Sc8O2N (P-3m1); DFT (r2SCAN); field gradient Vzz (N): -0.37 ×10²¹ V/m²; field gradient's asymmetry (N): 0.00; quadrupole coupling size (N): 0.185 MHz; highest NQR line (N): 0.139 MHz
HfRuIn$_{5}$ (P4/mmm); DFT (r2SCAN); field gradient Vzz (Hf): -7.75 ×10²¹ V/m²; field gradient's asymmetry (Hf): 0.00; quadrupole coupling size (Hf): 632 MHz; highest NQR line (Hf): 135 MHz; field gradient Vzz (Ru): 2.13 ×10²¹ V/m²; field gradient's asymmetry (Ru): 0.00
Ca2Rh5SiB2 (P4/mbm); DFT (r2SCAN); field gradient Vzz (Ca): 5.08 ×10²¹ V/m²; field gradient's asymmetry (Ca): 0.59; quadrupole coupling size (Ca): 5.01 MHz; highest NQR line (Ca): 1.03 MHz; field gradient Vzz (Si): 4.31 ×10²¹ V/m²; field gradient's asymmetry (Si): 0.00
Mg$_{8}$In$_{3}$Sn$_{2}$ (Cmmm); DFT (r2SCAN); field gradient Vzz (Sn): 6.59 ×10²¹ V/m²; field gradient's asymmetry (Sn): 0.24